AuCu3-type TmPt3 by r2SCAN+D3 => unit-cell volume 65.68 Å³, number of formula units Z 1
cubic gallium phosphide by PBEsol => unit-cell volume (Z = 4) 160.7 Å³, volume per atom 20.09 Å³
trigonal KLiBeTe2 (P3m1) by vdW-DF3-opt2 => unit-cell volume 132.3 Å³, number of formula units Z 1
Co2Ge3Sn (Aem2) by PET-OMat-S (machine-learned potential) => unit-cell volume 379.4 Å³, number of formula units Z 4
monoclinic Fe6InGa3Al2 (Cm) by r²SCAN (remark: doubtful) => unit-cell volume (Z = 2) 327.7 Å³
bixbyite indium(III) oxide by r²SCAN => unit-cell volume (80 atoms) 1048 Å³, volume per atom 13.10 Å³
monoclinic Ta3VS10 (Pm) by PBEsol => unit-cell volume (14 atoms) 369.5 Å³, volume per atom 26.39 Å³
tetragonal TaPd (P4/nmm) by PET-OMAD-S (machine-learned potential) => unit-cell volume (4 atoms) 64.51 Å³
monoclinic Zr8Pd5Pt3Sn2Ge2Si4 (Cm) by r²SCAN => unit-cell volume 941.5 Å³, number of formula units Z 2
cubic BeCoNiGe (F-43m) by MACE-MPA-0 (machine-learned potential) => unit-cell volume 167.4 Å³, number of formula units Z 4
tetragonal lanthanum fluorosulfide (P4/nmm) by PBEsol => unit-cell volume 110.5 Å³, number of formula units Z 2
HfSe (P63/mmc) by SOGGA11 => unit-cell volume 78.10 Å³, number of atoms in the cell 4